Computed values

formula & space group & case & theory & frequency below which heat is carried in 100 nm grains (50%) [cm-1] & frequency below which heat is carried in 100 nm grains (90%) [cm-1] \\
\hline
LaHfTaO$_{6}$ & P$\bar{3}$1c & at 300 K & r²SCAN & 61 & 222 \\
Ho2O3 & C2/m & at 300 K & r²SCAN & 81 & 205 \\